cinnabar (HgS) (P3221), (10-10) surface, ending in half a plane of S over Hg, from the bulk band edges
functional: DFT-HSE06
CBM depth below vacuum: 4.23 eV

AgPb₂IBr₄ (C2/m)
functional: r²SCAN+rVV10
mean net atomic charge of Ag from Bader analysis: 0.53 e
mean net atomic charge of Pb from Bader analysis: 1.17 e
mean net atomic charge of I from Bader analysis: -0.54 e
mean net atomic charge of Br from Bader analysis: -0.58 e